Simulation summary

compound & space group & functional & result \\
\hline
CsNa7S20 & C2/c & HSE06 & cell volume 2884 Å³; number of formula units Z 4 \\
CeSi2 & I4_1/amd & r2SCAN & unit cell volume (Z = 4) 244.0 Å³ \\
CoPd3 & Pm-3m & rSCAN & cell volume (Z = 1) 56.28 Å³ \\
Sr2Ca2Sb2Te & I4/mmm & rSCAN & cell volume V (Z = 2) 547.2 Å³ \\
As2Ga2P3Sb3 & R3m & PET-OMat-S (machine-learned potential) & volume of the unit cell (hexagonal axes) 878.4 Å³; number of formula units Z 3 \\
In5O4Sc & P-3 & r2SCAN & cell volume V (60 atoms) 1027 Å³ \\
SSe2Sn4Te & Pmmm & PET-OMat-S (machine-learned potential) & conventional cell volume 226.4 Å³; number of formula units Z 1; volume per atom 28.30 Å³ \\
Mn7O12Y & Im-3 & r2SCAN & unit cell volume 405.6 Å³; number of formula units Z 2 \\
AuO2Sc & P6_3/mmc & PBEsol & conventional cell volume (8 atoms) 108.3 Å³ \\
O6STe & R-3 & PET-MAD-S 1.6 (machine-learned potential) & conventional cell volume (hexagonal axes) 227.3 Å³; number of formula units Z 3 \\
Ba4Cu3F4NaS4 & P-42m & HSE06 & cell volume V 319.4 Å³; number of formula units Z 1; volume per atom 19.96 Å³ \\
AsNa2O4Tl & I-42m & PBEsol & conventional cell volume 248.1 Å³; number of atoms in the cell 16; volume per atom 15.51 Å³ \\